Hf₄BN₃ in Pm3̄m
functional: Eliashberg theory (on r²SCAN's linear response, with PBEsol's spin-orbit correction)
r2SCAN superconducting coherence length in the clean limit, including any spin-orbit correction: 146 nm
product λ⟨ω²⟩ of EPC constant and mean square phonon frequency in r2SCAN, with any SOC correction: 1041 meV²
logarithmic moment ω_log of the Eliashberg spectral function at the r2SCAN level, after any spin-orbit correction: 25.8 meV